Simulation summary

## NaCrO2 (C2/m)
DFT-PBE results
unit cell volume (Z = 2): 83.14 Å³